We ran HSE06+D3 on Ga2BaSiS6 [#1] and found that its formation energy per atom is -1.24 eV per atom.
We ran r²SCAN on Zn4Pd2Zr3 [#66] and found that its formation energy per atom is -0.48 eV per atom.
When SbAs3Te6 [#11] is calculated with r²SCAN+rVV10, the formation energy per atom is -0.03 eV per atom.
We ran mBEEF on Fe2MoGe [#40] (remark: doubtful: it includes the strain energy of another functional's geometry) and found that its formation energy per atom is 0.02 eV per atom.
When LiMgIn [P63/mmc] is calculated with r²SCAN, the formation energy per atom is -0.25 eV per atom.
We ran r²SCAN on CoPdGa2 [P4/mmm] and found that its formation energy per atom is -0.38 eV per atom.
We ran r²SCAN+U on Mo2GaO6 [#7] and found that its formation energy per atom is -2.04 eV per atom.
We ran r²SCAN+rVV10 on K3Cu3Nb2Se8 [C2/c] and found that its formation energy per atom is -0.96 eV per atom.
We ran r²SCAN on Au2SiBi2 [#11] and found that its formation energy per atom is 0.12 eV per atom.
When HgNdCsSe3 [#63] is calculated with r²SCAN+rVV10, the formation energy per atom is -1.46 eV per atom.
When Rb2CdZn2O4 [C2/m] is calculated with GGA-PBEsol, the formation energy per atom is -1.30 eV per atom.
We ran r²SCAN+rVV10 on Sn2Ge2SeSTe2 [Pm] and found that its formation energy per atom is -0.23 eV per atom.